DFT results

Sc3SeS2 (space group Immm) was studied in rMS-RPBEl, where its unit cell volume (12 atoms) equals 227.7 Å³. KLaTi2O6 (space group Amm2, No. 38) was studied in SevenNet-l3i5 (machine-learned potential), where its volume of the conventional unit cell equals 246.4 Å³ and its number of formula units Z equals 2. 2H-tungsten(IV) selenide was studied in rev-vdW-DF2, where its unit cell volume equals 123.7 Å³ and its number of atoms in the cell equals 6. LiTlF4 (space group I4_1/a, No. 88) was studied in r2SCAN+U, where its conventional cell volume (Z = 4) equals 282.5 Å³.